DFT results

SbS₂ (C2) by HSE06+D3(BJ) → volume of the conventional unit cell 531.1 Å³, number of atoms in the cell 24
AlCuSe₂ (R3m) by DFT (PBEsol) → volume of the conventional unit cell (hexagonal axes, Z = 3) 258.3 Å³
Hg4S2SeTe (I-42m) by Stillinger-Weber (force field) → volume of the conventional unit cell (16 atoms) 445.1 Å³, volume per atom 27.82 Å³
NiSc (Pm3̄m) by r2SCAN+rVV10 → volume of the conventional unit cell 30.85 Å³, number of formula units Z 1, volume per atom 15.42 Å³